compound  space group  theory  result
Ba4VMo2O12  C2/m, #12  PBE+U  unit cell volume 538.1 Å³; number of formula units Z 2
NbTiGe2  P2/m, #10  r²SCAN+SOC  unit cell volume 65.63 Å³; number of atoms in the cell 4; volume per atom 16.41 Å³
MgZn3Po4  P-43m, #215  BEEF-vdW  unit cell volume 280.6 Å³; number of formula units Z 1; volume per atom 35.08 Å³
hydrophilite (CaCl2)  -  PET-OMat (a learned potential that was trained on PBE), at its own relaxed structure and not DFT's  unit cell volume (6 atoms) 174.8 Å³
β-V2N  P-31m  PBEsol  unit cell volume (9 atoms) 91.44 Å³
kieserite-type MgH2SeO5  C2/c  PET-OMat-S (machine-learned potential)  unit cell volume 406.1 Å³; number of atoms in the cell 36
Rb4HfSe4  I-42m  r2SCAN  unit cell volume (Z = 2) 894.0 Å³; volume per atom 49.67 Å³
Zn3Pb5O8  P4mm, #99  PBE+D3(BJ)  unit cell volume (Z = 1) 292.0 Å³